1. olivine-type Ca₂GeO₄, (010) slab, top layer half a layer of Ca, then O: r²SCAN filled surface states above valence top 0.54 eV, empty surface states below conduction bottom 0.27 eV, tensile surface stress averaged over directions 1.0 N/m
2. SrGe₂O₅ [C2/c, no. 15], (110) slab, top layer O, then Sr: r²SCAN filled surface states above valence top 1.05 eV, tensile surface stress averaged over directions 2.3 N/m